First-principles data

formula & theory & remark & result \\
\hline
P63/mmc Ti(10-10) on I4/mcm BaTe2(100) & r²SCAN+rVV10 & this method failed a lab check: work of separation & work of separation (WoS) 2.48 J m-2 \\
film of cubic Rb$_{2}$Se(111) on tetragonal PbTiO$_{3}$(100) & r²SCAN+rVV10 & - & work of separation (WoS) 0.52 J m-2; shortest interatomic distance across the interface 2.47 Å; interface dipole barrier -1.24 eV \\
film of AlB2-type YSi$_{2}$(11$\bar{2}$0) on tetragonal Ga$_{2}$Te$_{5}$(100) & r²SCAN+rVV10 & this method failed a lab check: work of separation & work of separation (WoS) 0.55 J m-2 \\
film of β′-TaRu(101) on cubic TiC(100) & r²SCAN+rVV10 & - & work of separation (WoS) 3.92 J m-2; shortest interatomic distance across the interface 2.12 Å; ΔΦ (film relative to the substrate) 0.104 eV \\
film of cubic CdS(110) on cubic CoCr$_{2}$O$_{4}$(110) & r²SCAN+rVV10 & - & work of separation (WoS) 1.43 J m-2; shortest interatomic distance across the interface 2.25 Å; interface dipole barrier -0.28 eV \\
P63/mmc Zr(0001) on P63/mmc Ti(0001) & r²SCAN+rVV10 & - & work of separation (WoS) 3.88 J m-2; shortest interatomic distance across the interface 2.73 Å; ΔΦ (film relative to the substrate) -0.352 eV \\
film of fcc Pt(111) on cubic Laves phase PrPt$_{2}$(111) & r²SCAN+rVV10 & - & work of separation (WoS) 4.11 J m-2; shortest interatomic distance across the interface 2.64 Å; ΔΦ (film relative to the substrate) 2.28 eV \\
film of hexagonal ScB$_{2}$(11$\bar{2}$0) on monoclinic TaAs$_{2}$(20$\bar{1}$) & r²SCAN+rVV10 & - & work of separation (WoS) 2.45 J m-2; shortest interatomic distance across the interface 2.05 Å; ΔΦ (film relative to the substrate) -1.33 eV \\
film of L21 Co$_{2}$FeAl(111) on hexagonal Tm(0001) & r²SCAN+rVV10 & - & work of separation (WoS) 4.26 J m-2; shortest interatomic distance across the interface 2.35 Å; ΔΦ (film relative to the substrate) 0.70 eV \\
film of orthorhombic PtGe$_{2}$(101) on tetragonal CdZnTe$_{2}$(001) [zincblende (100)] & r²SCAN+rVV10 & this method failed a lab check: work of separation & work of separation (WoS) 0.85 J m-2 \\
Fm-3m BaO(100) on P21/c Ba3As14(010) & r²SCAN+rVV10 & - & work of separation (WoS) 0.336 J m-2; shortest interatomic distance across the interface 1.86 Å; interface dipole barrier -1.55 eV \\
film of hexagonal BaAg$_{5}$(11$\bar{2}$1) on cubic BeSe(110) & r²SCAN+rVV10 & this method failed a lab check: work of separation & work of separation (WoS) 0.65 J m-2 \\